Computed values

When substitutional Co on the Be site (Co_Be) in Be5Te3Se2 (#119) (Wyckoff position 4e (0, 0, 0.2), at the chemical potential limit most favorable to the defect) is calculated with r2SCAN with HSE06 band edges (remark: further charges may be stable), the E_form (EF at midgap) is 0.51 eV.
When TaAl (Cmcm) is calculated with GGA-PBEsol, the theoretical bandgap energy is 0.00 eV. Measurements on TaAl (phase not stated) find a band gap of 0 eV (metallic, no gap).
We ran r²SCAN on Ca3Si2O7 (P21/c) (at 600 K) and found that its phononic part of the thermal conductivity for heat flow along the crystallographic a axis is 1.4 W m⁻¹ K⁻¹, its lattice thermal conductivity along [010] is 1.2 W m⁻¹ K⁻¹ and its lattice thermal conductivity along the c axis is 1.2 W m⁻¹ K⁻¹.
When CuMn7O8 (#123) is calculated with r2SCAN+rVV10 (remark: not the ground state), the net magnetization is 2.14 μ_B/atom.
When Zn8Au2Ag (#71) is calculated with r²SCAN, the cell volume per atom is 15.6 Å^3/atom.
We ran r2SCAN+SOC on IrNbMo2 (#131) and found that its formation energy from the elements is -0.22 eV atom⁻¹.
We ran HSE06 + spin-orbit coupling on hole transport in IrNbSi (#62) and found that its absolute Seebeck coefficient S(T = 300 K) at doping level N = 1e+18 cm⁻³ is -1 uV/K, its absolute Seebeck coefficient S(T = 300 K) at doping level N = 1e+19 cm⁻³ is -1 uV/K, its absolute Seebeck coefficient S(T = 300 K) at doping level N = 1e+20 cm⁻³ is 0 uV/K and its absolute Seebeck coefficient S(T = 300 K) at doping level N = 1e+21 cm⁻³ is -1 uV/K.
When PaLiAsN (#129) is calculated with r2SCAN shifted to the HSE06 gap + spin-orbit coupling, the theoretical absorption onset energy minus bandgap is 0.13 eV, the optical absorption edge at 10 μm⁻¹ (direct transitions only) is 1.43 eV, the coefficient of direct absorption for 589 nm light is 38 per μm and the η_max of an ideal 0.5 μm thick solar cell (direct transitions only) is 7.2 %.
We ran r2SCAN+rVV10 on Ca2IBr3 (R-3m) and found that its energy per unit area required to peel a layer from the bulk is 9.5 meV Å⁻², its exfoliation energy per atom is 50 meV per atom, its IE (monolayer) is 7.49 eV and its electron affinity of an isolated layer is 2.60 eV.
When the (110) surface of CoMo2Ti3 (#123) (8.7 Å thick film) is calculated with r²SCAN (remark: doubtful), the DOS near EF (about ±0.2 eV) is 0.999 states/eV per atom, the spin polarization near the Fermi level is -7.07 % and the maximum local spin moment is 1.287 Bohr magnetons.
When GaSr2SbTe5 (#36) is calculated with r2SCAN+rVV10, the stiffness coefficient c44 is 16.1 GPa, the stiffness coefficient c55 is 32.4 GPa and the stiffness coefficient c66 is 20.2 GPa.
We ran HSE06 on InCu2Mg (#225) and found that its cell volume per atom is 15.9 Å^3/atom.
When AsTeSe3 (#11) is calculated with r2SCAN+rVV10, the maximum ρλ over the transport axes is 567 ×10⁻¹⁶ Ω m².
When Ba4As2O (#64) is calculated with r2SCAN+rVV10, the stiffness coefficient c11 is 75.5 GPa, the stiffness coefficient c12 is 22.4 GPa, the stiffness coefficient c13 is 32.0 GPa, the stiffness coefficient c22 is 72.1 GPa, the stiffness coefficient c23 is 35.0 GPa and the stiffness coefficient c33 is 57.8 GPa.
We ran r2SCAN+U+rVV10 on Fe2CdTlCl8 (#1) and found that its nearest-neighbour bond length d(Fe–Cl) is 2.17 Å, its nearest-neighbour bond length d(Cd–Cl) is 2.54 Å and its nearest-neighbour bond length d(Tl–Cl) is 3.06 Å.
When VPd2Cu (I4/mmm) is calculated with r²SCAN, the maximum on-site magnetic moment is 1.76 Bohr magnetons, the magnetic polarization J is 0.00 T, the abs(P(EF)) is 0.00 % and the energy gain of the FM state over the most stable alternative spin configuration is -113 meV per magnetic atom.
When CoZr3 (#62) is calculated with r²SCAN, the interband ε2 at 3 eV is 16 and the interband ε2 at 5 eV is 8.7.
When YTa3N6 (P21/m) is calculated with HSE06, the theoretical minimum direct energy gap is 1.30 eV.
When half-Heusler SnIrMn is calculated with r²SCAN, the cohesive energy is 4.87 eV atom⁻¹.
When SnAu8Mg2 (#71) is calculated with r²SCAN, the EFG Vzz (Mg) is -1.24 ×10²¹ V/m², the η of the EFG at Mg is 0.30, the Mg quadrupolar coupling constant CQ (absolute value) is 5.96 MHz, the maximum magnesium nuclear quadrupole resonance (NQR) frequency is 1.76 MHz, the EFG Vzz (Sn) is 16.2 ×10²¹ V/m² and the η of the EFG at Sn is 0.31.
When Sc3NiIr2Al3 (P-62m) is calculated with r²SCAN, the interband ε2 at 0.5 eV is 67, the interband ε2 at 0.75 eV is 54, the interband ε2 at 1 eV is 48, the interband ε2 at 1.25 eV is 25, the interband ε2 at 1.5 eV is 24 and the interband ε2 at 2 eV is 18.
When MnV (#221) is calculated with HSE06, the theoretical bandgap energy is 0.00 eV.
When La4CS2 (Cmmm) is calculated with HSE03, the theoretical bandgap energy is 0.00 eV.
When Ti2Mg3O7 (#36) is calculated with r²SCAN, the energy above the hull (EAH) is 72 meV per atom, the E_coh is 5.99 eV atom⁻¹ and the mass density is 3.85 g cm⁻³.